crystal	symmetry	functional	remark	result
InGaB2As4	P1	PBEsol	doubtful: it relaxed to a cell whose proportions differ from the given one's by over 8%	volume of the conventional unit cell 149.6 Å³; number of formula units Z 1
KSn2VCl8	P-1	r²SCAN+U+rVV10	-	volume of the conventional unit cell (12 atoms) 319.6 Å³; volume per atom 26.63 Å³
ordered Hf0.25Zr0.75TiMnRu	P-43m	MACE-MPA-0 (machine-learned potential)	-	volume of the conventional unit cell 249.7 Å³; number of atoms in the cell 16; volume per atom 15.61 Å³
ordered MgS0.6Te0.4	Immm	HSE06	-	volume of the conventional unit cell (20 atoms) 417.8 Å³
Pt4Fe4Ga	I4/mmm	HSEsol	-	volume of the conventional unit cell (18 atoms) 248.3 Å³
AgSc23Se24S24	P1	r2SCAN	-	volume of the conventional unit cell (Z = 1) 1560 Å³
spinel Er2CdS4	-	RPBE	-	volume of the conventional unit cell (56 atoms) 1460 Å³
ZrRuOsAl	F-43m	TM	-	volume of the conventional unit cell 245.2 Å³; number of formula units Z 4; volume per atom 15.33 Å³
tiemannite (HgSe)	-	PBE	-	volume of the conventional unit cell (Z = 4) 245.4 Å³; volume per atom 30.67 Å³
Ni2RuIr2	C2/m	r²SCAN+rVV10	-	volume of the conventional unit cell 125.5 Å³; number of atoms in the cell 10; volume per atom 12.55 Å³
In3Au	Fm-3m	PBE	-	volume of the conventional unit cell (Z = 4) 393.5 Å³; volume per atom 24.59 Å³
LaScTaNbO8	C2	LDA	-	volume of the conventional unit cell (Z = 2) 284.3 Å³